N-doped CoSi2/Si(001) interface, 7-fold model (N on Si site), sheet concentration of 1.69×10¹⁴ atoms/cm²; r²SCAN (remark: another sort of site lies lower; the contact is strongly strained; a lone dopant may differ; an idealized interface; this method failed its lab check); site energy when replacing cobalt in the interior of CoSi2, with the main interface site taken as zero: 0.07 eV; site energy when replacing silicon in the interior of CoSi2, with the main interface site taken as zero: 2.58 eV
interstitial hydrogen impurity at the film-substrate interface of Si0.75Ge0.25 on Si(110), sheet concentration of 1.19×10¹⁴ atoms/cm²; r²SCAN (remark: the alloy is an ordered stand-in); energy of an interstitial in Si away from the interface, relative to the main interface site: 0.00 eV; energy of an interstitial at the interface relative to the main interface site: 0.00 eV; interstitial energy in the Si0.75Ge0.25 interior with respect to the main interface site: 0.02 eV
Al- or Ga-site Be at the Al0.25Ga0.75As-on-GaAs(001) interface, sheet concentration of 1.56×10¹⁴ atoms/cm²; r²SCAN; site energy when replacing gallium in the interior of Al0.25Ga0.75As, with the main interface site taken as zero: 0.08 eV; site energy when replacing aluminum in the interior of Al0.25Ga0.75As, with the main interface site taken as zero: 0.05 eV
substitutional Se impurity (Ge or Si site) at the Ge-on-Si(111) interface, sheet concentration of 1.95×10¹⁴ atoms/cm²; HSE06; relative energy when substituting for Si in the bulk-like region of Si (main interface site = 0): -0.02 eV; E_rel (substitutional, Si atomic layer 3, main interface site = 0): 0.00 eV; relative energy (Si site in the 2nd Si atomic layer vs. main interface site): 0.02 eV; relative energy when substituting for Ge in the bulk-like region of Ge (main interface site = 0): 0.16 eV
Ga in place of Si at the interface of CoSi2(111) on Si(111), type B, 1.95×10¹⁴ per cm²; r²SCAN (remark: the contact is strongly strained; an idealized interface; this method failed its lab check); relative energy when substituting for Si in the bulk-like region of Si (main interface site = 0): 0.73 eV; relative energy ΔE (Si site, Si atomic layer 6, main interface site = 0): 0.70 eV; E_rel (substitutional, Si atomic layer 3, main interface site = 0): 0.62 eV; relative energy (Si site in the 2nd Si atomic layer vs. main interface site): 0.25 eV; substitutional impurity energy in the first atomic plane of silicon, referenced to the principal interfacial site: 0.21 eV; relative energy E_rel at the silicon site in the 1st atomic plane of CoSi2 (main interface site taken as zero): 0.00 eV
Er3Si5(11-21)/Si(001), F interstitial at the interface, sheet concentration of 1.69×10¹⁴ atoms/cm²; HSE06 (remark: a lone dopant may differ; an idealized interface; the same calculation in r2SCAN failed its lab check); energy of an interstitial in Si away from the interface, relative to the main interface site: 2.68 eV; energy of an interstitial at the interface relative to the main interface site: 0.00 eV; interstitial energy in the Er3Si5 interior with respect to the main interface site: 0.71 eV
interstitially incorporated H at the SiO2/Si(001) boundary, graded interface structure, sheet concentration of 1.69×10¹⁴ atoms/cm²; HSE06 (remark: another sort of site lies lower; energies inside the oxide are probably several eV too high; a lone dopant may differ; an idealized interface; this method failed its lab check); energy of an interstitial in Si away from the interface, relative to the main interface site: 0.56 eV; energy of an interstitial at the interface relative to the main interface site: 0.00 eV; ΔE(X_O, interface) vs. main interface site: -0.20 eV; interstitial energy in the SiO2 interior with respect to the main interface site: 1.05 eV
interstitial chlorine impurity at the film-substrate interface of Si0.5Ge0.5 on Ge(001), sheet concentration of 1.55×10¹⁴ atoms/cm²; r²SCAN (remark: the alloy is an ordered stand-in); energy of an interstitial in Ge away from the interface, relative to the main interface site: 0.18 eV; energy of an interstitial at the interface relative to the main interface site: 0.00 eV; interstitial energy in the Si0.5Ge0.5 interior with respect to the main interface site: -0.01 eV
(001)-oriented PdSi contact on (111)-oriented silicon, with aluminum substituted for silicon at the interface, sheet concentration of 1.3×10¹⁴ atoms/cm²; r²SCAN (remark: an idealized interface; this method failed its lab check); site energy when replacing silicon in the interior of PdSi, with the main interface site taken as zero: 0.14 eV
type-A CoSi2(111)/Si(111) interface with As substituted for Si, sheet concentration of 1.95×10¹⁴ atoms/cm²; r²SCAN (remark: the contact is strongly strained; an idealized interface; this method failed its lab check); site energy when replacing silicon in the interior of CoSi2, with the main interface site taken as zero: 0.51 eV
Mo(110) contact on 4H-SiC(0001) with Si replaced by Ge at the interface, sheet concentration of 1.22×10¹⁴ atoms/cm²; HSE06 (remark: an idealized interface; the same calculation in r2SCAN failed its lab check on Si and Ge); E(X_Si, interior of 4H-SiC) − E(X, main interface site): 0.37 eV; energy relative to the main interface site for a dopant substituting for Si in the 3rd atomic layer of 4H-SiC: 0.25 eV; substitutional site energy at Si in the 4H-SiC atomic layer nearest the interface, measured from the main interface site: 0.00 eV
F interstitial at the A-type NiSi2(111)/Si(111) interface, sheet concentration of 1.95×10¹⁴ atoms/cm²; HSE06 (remark: another sort of site lies lower; a nearly equal site gives another shift; this method puts another site lower; a lone dopant may differ; an idealized interface; the same calculation in r2SCAN failed its lab check); energy of an interstitial in Si away from the interface, relative to the main interface site: 0.39 eV; energy of an interstitial at the interface relative to the main interface site: -0.10 eV; relative energy E_rel at the silicon site in the 1st atomic plane of NiSi2 (main interface site taken as zero): -0.08 eV; interstitial energy in the NiSi2 interior with respect to the main interface site: 1.56 eV